Calculated properties

crystal & space group & system & functional & remark & result \\
\hline
SrZr$_4$As$_6$O$_{24}$ & No. 148 & Li on the Sr site, growth conditions most conducive to defect formation & r²SCAN with HSE06 band edges & - & formation energy with the Fermi level at midgap 0.21 eV \\
NaNd3GeS7 & P63 & - & r2SCAN meta-GGA & - & lattice vibrational free energy at 50 K 37 meV atom⁻¹; lattice vibrational free energy at 100 K 34 meV atom⁻¹; lattice vibrational free energy at 200 K 17 meV atom⁻¹; lattice vibrational free energy at 298 K -9 meV atom⁻¹; lattice vibrational free energy at 600 K -132 meV atom⁻¹; lattice vibrational free energy at 1000 K -354 meV atom⁻¹ \\
Rb4AuI2Cl & P2/m & - & r²SCAN+rVV10 & - & electron band mass 0.84 m_0 \\
PuY$_2$Na$_3$O$_6$ & No. 12 & - & r2SCAN meta-GGA & - & magnetic moment 0.0 Bohr magnetons per atom \\
Ag$_2$N$_4$H$_{12}$SO$_4$ & No. 114 & - & r²SCAN+rVV10 & - & rms displacement of Ag along c at 298 K 0.150 Å; √⟨u_⊥c²⟩ of Ag at 298 K 0.171 Å; rms displacement of O along c at 298 K 0.170 Å; √⟨u_⊥c²⟩ of O at 298 K 0.178 Å; rms displacement of N along c at 298 K 0.152 Å; √⟨u_⊥c²⟩ of N at 298 K 0.166 Å \\
RbKAlF5 & Pmmm & - & AM05 & doubtful: it includes the strain energy of another functional's geometry & formation energy per atom -3.2 eV per atom \\
CdAgCsTe$_2$ & No. 119 & - & r²SCAN+rVV10 & - & bulk-to-shear modulus ratio 2.64; v$_l$ 2.51 km s⁻¹; transverse sound velocity 1.26 km s⁻¹; mean sound speed 1.41 km s⁻¹; Debye temperature 131 K; minimum lattice thermal conductivity κ$_{min}$ 0.27 W/m-K \\
TiZr$_3$Pb$_4$O$_{12}$ & No. 8 & electron transport & r²SCAN + spin-orbit coupling & - & (PF/τ)_max (300 K) 6.7 ×10¹⁰ W/(m K² s); (PF/τ)_max (600 K) 16 ×10¹⁰ W/(m K² s); (PF/τ)_max (900 K) 20 ×10¹⁰ W/(m K² s) \\
SnAl$_4$K$_2$Te$_8$ & No. 75 & - & r2SCAN meta-GGA & - & magnetic moment 0.0 Bohr magnetons per atom \\
BiAg$_2$SbSe$_4$ & No. 74 & Bi vacancy defect, growth conditions most conducive to defect formation & r²SCAN with HSE06 band edges & - & formation energy at the VBM for charge state 0 0.46 eV; formation energy at the VBM for charge state -1 0.46 eV; formation energy at the VBM for charge state -2 0.46 eV; formation energy at the VBM for charge state -3 0.47 eV \\
GaIn$_7$P$_8$ & No. 216 & In vacancy defect, 4a (0, 0, 0) & r²SCAN+rVV10 with HSE06 band edges & further charges may be stable & E$_{ZPL}$ (hole capture, initial charge -3) 0.81 eV \\
SrNiF$_6$ (11$\bar{2}$0) (R$\bar{3}$m)/WSe$_2$ (0001) (P6$_3$/mmc) & - & - & r²SCAN+rVV10 & - & work of separation W$_{sep}$ 0.394 J m-2; smallest cross-interface atomic separation 2.80 Å; dipole-induced potential shift at the interface 2.42 eV \\